First-principles data

PrGeBO5 (space group P31, no. 144) by r2SCAN → unit cell volume (72 atoms) 861.8 Å³
MoGeSi (space group P4/nmm, no. 129) by r2SCAN → unit cell volume (Z = 2) 90.00 Å³, volume per atom 15.00 Å³
SrAuIn2 intermetallic (space group Cmcm, no. 63) by r2SCAN → unit cell volume 408.3 Å³, number of atoms in the cell 16, volume per atom 25.52 Å³
barium calcium titanium oxide BaCaTi2O6 (space group Pmm2, no. 25) by PBEsol → unit cell volume (10 atoms) 122.2 Å³
Ge13Si (space group R3m, no. 160) by Tersoff (force field) → unit cell volume (hexagonal axes, Z = 3) 941.9 Å³, volume per atom 22.43 Å³
Ga2NP (space group Pm, no. 6) by r2SCAN → unit cell volume (Z = 4) 252.5 Å³
CaZnAs (space group C2/m) by SevenNet-l3i5+D3(BJ) (machine-learned potential) → unit cell volume 267.1 Å³, number of atoms in the cell 12
Na3Sb(BO3)(PO4) (space group P21/m, no. 11) by r2SCAN → unit cell volume (26 atoms) 342.2 Å³
SbGaO2Se (space group P4mm, no. 99) by r2SCAN → unit cell volume (5 atoms) 82.44 Å³, volume per atom 16.49 Å³
lithium zinc phosphide LiZnP (space group F-43m, no. 216) by r2SCAN → unit cell volume (12 atoms) 185.4 Å³
MAX-phase Ti2GaN by r2SCAN+rVV10 → unit cell volume (Z = 2) 102.4 Å³
strontium manganese oxide SrMnO4 (space group P21/c, no. 14) by r2SCAN+U → unit cell volume (24 atoms) 341.8 Å³
A15 Nb3Ir by PBEsol → unit cell volume 133.5 Å³, number of formula units Z 2, volume per atom 16.69 Å³
wurtzite CdS (space group P63mc, no. 186) by AM05 → unit cell volume (Z = 2) 100.2 Å³, volume per atom 25.06 Å³
cesium potassium lithium phosphide Cs3KLi2P2 (space group Pm, no. 6) by HSE06 → unit cell volume 270.6 Å³, number of formula units Z 1
ilmenite-type NaNbO3 by SevenNet-l3i5 (machine-learned potential) → unit cell volume (hexagonal axes, Z = 6) 404.1 Å³, volume per atom 13.47 Å³
HgSn3S2Te2 (space group Cm, no. 8) by PBEsol → unit cell volume 484.0 Å³, number of atoms in the cell 16, volume per atom 30.25 Å³
potassium yttrium sulfide K2Y2S3 (space group R-3m, no. 166) by optB86b-vdW → unit cell volume (hexagonal axes) 593.2 Å³, number of atoms in the cell 21, volume per atom 28.25 Å³
rock-salt HoAs by PBEsol (remark: not the ground state) → unit cell volume 187.7 Å³, number of atoms in the cell 8
Pd3Au2Cd intermetallic (space group Cmmm, no. 65) by r2SCAN → unit cell volume 196.9 Å³, number of formula units Z 2
InBP2 (space group R3m) by RPBE → unit cell volume (hexagonal axes) 230.5 Å³, number of formula units Z 3, volume per atom 19.21 Å³
HoNi10Si2 (space group P4/nmm) by r2SCAN → unit cell volume 302.4 Å³, number of formula units Z 2
CsCaFeTe3 (space group Cmcm) by r2SCAN+rVV10 → unit cell volume 876.0 Å³, number of formula units Z 4
HfGe (space group Cmcm) by PET-OMat-S (machine-learned potential) → unit cell volume 167.8 Å³, number of formula units Z 4
CsRb2InBr2Cl2 (space group P2/m, no. 10) by LDA → unit cell volume 279.8 Å³, number of formula units Z 1
K3ScCl6 (space group R-3) by PBEsol → unit cell volume (hexagonal axes, Z = 3) 894.5 Å³
Nb2O5 (space group P-1) by PBEsol (remark: doubtful: it relaxed to a cell whose proportions differ from the given one's by over 8%) → unit cell volume 97.33 Å³, number of atoms in the cell 7
NiAgGa2 intermetallic (space group Amm2, no. 38) by MACE-MPA-0 (machine-learned potential) → unit cell volume (Z = 2) 137.1 Å³
erbium vanadium boride ErVB4 (space group Pbam, no. 55) by r2SCAN → unit cell volume (24 atoms) 235.2 Å³
CsSc(SeO3)2 (space group Pnma, no. 62) by BLYP (remark: it relaxed far from the starting structure) → unit cell volume 778.0 Å³, number of formula units Z 4, volume per atom 19.45 Å³
strontium palladium silver nitride Sr2PdAgN (space group P4/mmm, no. 123) by r2SCAN+SOC → unit cell volume (5 atoms) 112.4 Å³, volume per atom 22.48 Å³
AgTaW2 (space group Cmm2) by PBEsol → unit cell volume 130.8 Å³, number of atoms in the cell 8